formula	space group	case	method	remark	surface energy relative to the bulk and H2 molecules [J/m²]
Sn3GeSi2	Cm, no. 8	(010) surface, 8.5 Å layer with hydrogen surface passivation	DFT (LDA)	doubtful: it includes the strain energy of another functional's geometry	0.117